Calculated properties

When In on Sn's site in BeZnSn2As4 (I-4) is calculated with a hydrogen-like model (on r2SCAN's band mass) (remark: a hydrogen-like estimate), the distance of the deepest charge transition level from the closer band edge is 0.03 eV and the ionisation energy of the In acceptor (EA − E_VBM) is 0.03 eV.